{"formula": "orthorhombic MoLaN3", "sg": "Pmc2_1, no. 26", "xc": "DFT-r2SCAN", "lowest q = 0 optical phonon frequency ν_opt (minus sign if imaginary) [cm^-1]": 56.19, "average ε∞": 11.04, "mean long-wavelength refractive index": 3.323}
{"formula": "spinel Sn3N4", "xc": "B3LYP", "mean atomic volume [Å^3/atom]": 13.5}
{"formula": "Ba3Fe2RhO9", "sg": "P63mc", "xc": "r2SCAN+U", "shear modulus of elasticity [GPa]": 64.1, "E-modulus [GPa]": 164, "transverse contraction ratio": 0.28, "density [g/cm^3]": 6.36, "bulk modulus (K) [GPa]": 124, "elastic anisotropy index Aᵁ": 0.23}
{"formula": "CsRbNaAlH6", "sg": "F-43m", "case": "+0.5% biaxial strain in the (001) plane", "xc": "HLE16", "calculated bandgap energy [eV]": 3.45}
{"formula": "orthorhombic RuOBr2", "sg": "Immm, no. 71", "xc": "r2SCAN+rVV10", "intralayer electron effective mass [m_e]": 0.36, "electron DOS effective mass [m_e]": 4.7, "effective density of states for electrons at T = 300 K [per cm³]": 2.5e+20, "energy separation to the next conduction band of the same spin [eV]": 0.00, "mh* [m_e]": 0.89, "in-plane hole mass [m_e]": 0.69}
{"formula": "Hf2Fe3Pt", "sg": "P63/mmc", "xc": "DFT-r2SCAN", "maximum spin moment within an atomic sphere [μ_B]": 2.62, "energy of the lowest competing magnetic order relative to the lowest altermagnetic order [meV per magnetic atom]": -316}
{"formula": "orthorhombic AlWO4", "sg": "Cmmm, no. 65", "case": "+0.75% uniaxial strain parallel to [010]", "xc": "DFT-HSE06", "calculated bandgap energy [eV]": 0.00}
{"formula": "tetragonal Al5AgSe8", "sg": "P-42m, no. 111", "case": "electrons as charge carriers", "xc": "r2SCAN + SOC", "Seebeck coefficient at 600 K and a carrier concentration of 1e+18 cm⁻³ [uV/K]": -516, "Seebeck coefficient at 600 K and a carrier concentration of 1e+19 cm⁻³ [uV/K]": -328, "Seebeck coefficient at 600 K and a carrier concentration of 1e+20 cm⁻³ [uV/K]": -175, "Seebeck coefficient at 600 K and a carrier concentration of 1e+21 cm⁻³ [uV/K]": -78}
{"formula": "orthorhombic FeGeOSe", "sg": "Pca2_1, no. 29", "case": "2D slab, 2-layer", "xc": "r2SCAN+rVV10", "remark": "not the ground state; doubtful: the cells may differ in a second way, such as a distortion that only some of them made, so their differences needn't come from the stated change", "energy of cleavage [J m-2]": -0.05}
{"formula": "rhombohedral ScY3O6(11-23) surface", "sg": "R-3, no. 148", "xc": "DFT-r2SCAN", "surface energy per unit area [J m-2]": 1.40}
{"formula": "cubic ZnCuRhAu", "sg": "F-43m, no. 216", "xc": "DFT-HSE06", "remark": "doubtful: it includes the strain energy of another functional's geometry", "enthalpy of formation [eV/atom]": -0.26}
{"formula": "monoclinic Ga2BaO4(010) surface", "sg": "P2_1/m, no. 11", "xc": "DFT-r2SCAN", "VBM depth below vacuum [eV]": 4.60}
{"formula": "tetragonal SnZnCuAgTe4", "sg": "I-4, no. 82", "xc": "r2SCAN + SOC", "remark": "The undoped crystal's own electrons and holes change the coefficient by 10 μV/K or more up to 10²⁰ per cm³ at 300 K, up to 10²⁰ at 600 K and up to 10²⁰ at 900 K, and the second set's often at heavier doping and lower temperature too. Those values, of which some even have their sign reversed, hang on the overlap, and on giving electrons and holes the same relaxation time. r2SCAN can close a real gap. HSE06 gives these bands a gap of 0.24 eV", "thermopower of the undoped material at 300 K assuming DOS-proportional scattering [uV/K]": -51, "thermopower of the undoped material at 600 K assuming DOS-proportional scattering [uV/K]": -51, "thermopower of the undoped material at 900 K assuming DOS-proportional scattering [uV/K]": -41}
{"formula": "monoclinic CdLiBS3", "sg": "Cc, no. 9", "xc": "a fit to the RPA's screening (on r2SCAN's bands)", "inverse screening length μ [Å⁻¹]": 1.27}
{"formula": "rhombohedral Np3CeNa4Te8", "sg": "R-3m, no. 166", "xc": "r2SCAN+rVV10", "cohesive energy of the solid [eV/atom]": 4.12, "density [g/cm^3]": 6.20}
{"formula": "monoclinic Sn4TeS3", "sg": "Pm, no. 6", "xc": "HSE06 + SOC", "intrinsic σ/τ along the most conductive axis at 600 K [×10¹⁸ per Ω m s]": 0.016, "intrinsic σ/τ along the most conductive axis at 900 K [×10¹⁸ per Ω m s]": 0.24, "σ2/τ (undoped, 600 K) [×10¹⁸ per Ω m s]": 0.013, "σ2/τ (undoped, 900 K) [×10¹⁸ per Ω m s]": 0.18, "undoped σ/τ along the least conducting axis at 600 K [×10¹⁸ per Ω m s]": 0.0037, "undoped σ/τ along the least conducting axis at 900 K [×10¹⁸ per Ω m s]": 0.062}